DFT results

CsBi₅S₈ (space group C2/m) by r2SCAN+rVV10 → C11 52.6 GPa, C12 25.4 GPa, C13 24.1 GPa, C22 83.7 GPa, C23 23.9 GPa, C33 53.3 GPa
Hf₆C₂ON₃ (space group C2/m) by DFT-r2SCAN → Hf 5d orbital occupancy per atom 2.5, band center ε_5d − EF of occupied Hf states -4.48 eV, C 2p orbital occupancy per atom 3.4, band center ε_2p − EF of occupied C states -4.27 eV, O 2p orbital occupancy per atom 4.9, band center ε_2p − EF of occupied O states -7.11 eV
VSe (space group P6₃/mmc) by r2SCAN and HSE06 → total (electronic + ionic) dielectric constant 10.1
SrCa₃Cu (space group Pm-3m) by BEEF-vdW → heat of formation -0.04 eV per atom
LaFeNiP2 (space group I-4m2) by DFT-r2SCAN → band center ε_3d − EF of occupied Ni states -2.39 eV, P 3p orbital occupancy per atom 3.8, band center ε_3p − EF of occupied P states -4.21 eV
MgZrIn2 (space group I4/mmm) by DFT-r2SCAN → ρλ product along the least favorable axis 34.7 ×10⁻¹⁶ Ω m²
TiIr₄Zn₂Ga (space group P4/mmm) by DFT-r2SCAN → plasma frequency 4.86 eV, rms band velocity at the Fermi level 8.44 ×10⁵ m/s, product of resistivity and mean free path 18.0 ×10⁻¹⁶ Ω m², ħω_p,min 4.77 eV, largest intraband plasma frequency 5.03 eV, figure of merit ρλ along the optimal transport axis 16.0 ×10⁻¹⁶ Ω m²
KScSnBr₆ (space group P-31c) by r2SCAN+rVV10 shifted to the HSE06 gap → static refractive index n(0) 1.97, ε_inf 3.86, refractive index at 589 nm 2.06, optical birefringence (λ → ∞) 0.103, birefringence Δn at 589 nm 0.142, Abbe number 13